DFT results

1. TiV₆Al₂ (No. 12): r2SCAN meta-GGA mean atoms-in-molecules (AIM) charge on Ti 0.91 e, mean atoms-in-molecules (AIM) charge on V -0.01 e, mean atoms-in-molecules (AIM) charge on Al -0.42 e
2. PtIn (No. 12): r2SCAN meta-GGA mean atoms-in-molecules (AIM) charge on Pt -0.84 e, mean atoms-in-molecules (AIM) charge on In 0.84 e
3. MnSc2Se4 (Fd-3m): r2SCAN meta-GGA mean atoms-in-molecules (AIM) charge on Mn 1.18 e, mean atoms-in-molecules (AIM) charge on Sc 1.82 e, mean atoms-in-molecules (AIM) charge on Se -1.21 e
4. La₃TiP₅ (No. 193): r2SCAN meta-GGA mean atoms-in-molecules (AIM) charge on La 1.65 e, mean atoms-in-molecules (AIM) charge on Ti 1.53 e, mean atoms-in-molecules (AIM) charge on P -1.29 e
5. Ag₉InGa₂ (No. 123): r2SCAN meta-GGA mean atoms-in-molecules (AIM) charge on Ag -0.11 e, mean atoms-in-molecules (AIM) charge on In 0.44 e, mean atoms-in-molecules (AIM) charge on Ga 0.26 e
6. LiCrZrS4 (Imma): r2SCAN meta-GGA mean atoms-in-molecules (AIM) charge on Li 0.89 e, mean atoms-in-molecules (AIM) charge on Cr 1.43 e, mean atoms-in-molecules (AIM) charge on Zr 2.24 e, mean atoms-in-molecules (AIM) charge on S -1.14 e
7. Ba₆Sr₅Mg (No. 71): r2SCAN meta-GGA mean atoms-in-molecules (AIM) charge on Ba 0.50 e, mean atoms-in-molecules (AIM) charge on Sr -0.29 e, mean atoms-in-molecules (AIM) charge on Mg -1.55 e
8. Y₂PdCu₃Ge₄ (No. 115): r2SCAN meta-GGA mean atoms-in-molecules (AIM) charge on Y 1.74 e, mean atoms-in-molecules (AIM) charge on Pd -0.75 e, mean atoms-in-molecules (AIM) charge on Cu -0.33 e, mean atoms-in-molecules (AIM) charge on Ge -0.44 e
9. Mg₂Ag₉Sn (No. 123): r2SCAN meta-GGA mean atoms-in-molecules (AIM) charge on Mg 1.57 e, mean atoms-in-molecules (AIM) charge on Ag -0.37 e, mean atoms-in-molecules (AIM) charge on Sn 0.23 e
10. W₂CuP₃ (No. 12): r2SCAN meta-GGA mean atoms-in-molecules (AIM) charge on W 1.02 e, mean atoms-in-molecules (AIM) charge on Cu 0.31 e, mean atoms-in-molecules (AIM) charge on P -0.79 e
11. Mo₅Ge₃ (No. 140): r2SCAN meta-GGA mean atoms-in-molecules (AIM) charge on Mo 0.37 e, mean atoms-in-molecules (AIM) charge on Ge -0.61 e
12. La₂PtAl₃ (No. 166): r2SCAN meta-GGA mean atoms-in-molecules (AIM) charge on La 1.17 e, mean atoms-in-molecules (AIM) charge on Pt -2.41 e, mean atoms-in-molecules (AIM) charge on Al 0.02 e
13. CaPd2O4 (I41/a): r2SCAN meta-GGA mean atoms-in-molecules (AIM) charge on Ca 1.63 e, mean atoms-in-molecules (AIM) charge on Pd 1.14 e, mean atoms-in-molecules (AIM) charge on O -0.98 e
14. ScNiRu₂Ga₄ (No. 166): r2SCAN meta-GGA mean atoms-in-molecules (AIM) charge on Sc 1.53 e, mean atoms-in-molecules (AIM) charge on Ni -0.20 e, mean atoms-in-molecules (AIM) charge on Ru -0.96 e, mean atoms-in-molecules (AIM) charge on Ga 0.15 e
15. Y₃AuS₆ (No. 2): r2SCAN meta-GGA mean atoms-in-molecules (AIM) charge on Y 2.06 e, mean atoms-in-molecules (AIM) charge on Au 0.46 e, mean atoms-in-molecules (AIM) charge on S -1.10 e
16. SrMg₃₀MnO₃₂ (No. 123): r2SCAN+U mean atoms-in-molecules (AIM) charge on Sr 1.46 e, mean atoms-in-molecules (AIM) charge on Mg 1.74 e, mean atoms-in-molecules (AIM) charge on Mn 1.46 e, mean atoms-in-molecules (AIM) charge on O -1.73 e
17. CoPd₅Se₁₂ (No. 12): r2SCAN+rVV10 mean atoms-in-molecules (AIM) charge on Co 0.57 e, mean atoms-in-molecules (AIM) charge on Pd 0.29 e, mean atoms-in-molecules (AIM) charge on Se -0.17 e
18. BaSc₂Bi₂S (No. 123): r2SCAN+rVV10 mean atoms-in-molecules (AIM) charge on Ba 1.37 e, mean atoms-in-molecules (AIM) charge on Sc 1.54 e, mean atoms-in-molecules (AIM) charge on Bi -1.44 e, mean atoms-in-molecules (AIM) charge on S -1.57 e
19. CaB₁₂ (No. 225): r2SCAN meta-GGA mean atoms-in-molecules (AIM) charge on Ca 1.43 e, mean atoms-in-molecules (AIM) charge on B -0.12 e
20. NaBH₄ (No. 137): r2SCAN meta-GGA mean atoms-in-molecules (AIM) charge on Na 0.90 e, mean atoms-in-molecules (AIM) charge on B 1.79 e, mean atoms-in-molecules (AIM) charge on H -0.67 e
21. YRh5SnP2 (P4/mmm): r2SCAN meta-GGA mean atoms-in-molecules (AIM) charge on Y 1.85 e, mean atoms-in-molecules (AIM) charge on Rh -0.40 e, mean atoms-in-molecules (AIM) charge on Sn 0.83 e, mean atoms-in-molecules (AIM) charge on P -0.33 e
22. Cu₁₁Al₉ (No. 10): r2SCAN meta-GGA mean atoms-in-molecules (AIM) charge on Cu -1.23 e, mean atoms-in-molecules (AIM) charge on Al 1.50 e
23. Rb₃Os₂Br₉ (No. 194): r2SCAN+rVV10 mean atoms-in-molecules (AIM) charge on Rb 0.86 e, mean atoms-in-molecules (AIM) charge on Os 0.87 e, mean atoms-in-molecules (AIM) charge on Br -0.48 e
24. C₁₄H₁₄Cl₂N₂O₄ (No. 2): r2SCAN+rVV10 mean atoms-in-molecules (AIM) charge on C 0.43 e, mean atoms-in-molecules (AIM) charge on H 0.14 e, mean atoms-in-molecules (AIM) charge on O -1.21 e, mean atoms-in-molecules (AIM) charge on N -1.32 e, mean atoms-in-molecules (AIM) charge on Cl -0.26 e